Calculated properties

HfGd2N3 [No. 164] was studied in DFT-r2SCAN, where its energy above the convex hull equals 11 meV per atom, its cohesive energy equals 6.65 eV per atom, its density of states at the Fermi level equals 0.18 per eV per atom, its unrenormalised electronic heat capacity coefficient equals 2.52 mJ/(mol K²), its ρ equals 10.7 g/cm³ and its heat of formation with spin-orbit effects included equals -1.853 eV per atom. AlMo2 [No. 69] was studied in PBEsol+DMFT, where its Sommerfeld coefficient γ equals 4.989 mJ/(mol K²).